| Crystal | Space group | Theory | Result |
|---|---|---|---|
| PtIr3SiGe3 | Pm, no. 6 | LDA | volume of the unit cell 121.0 Å³; number of atoms in the cell 8; volume per atom 15.12 Å³ |
| C15H14O6 | P2_1, no. 4 | r²SCAN+rVV10 | unit-cell volume 618.8 Å³; number of formula units Z 2 |
| Rb2AsCl5 | I4mm, no. 107 | PBEsol | unit cell volume 488.8 Å³; number of atoms in the cell 16 |
| HgW2S4 | P-3m1, no. 164 | r²SCAN | cell volume (Z = 1) 141.8 Å³ |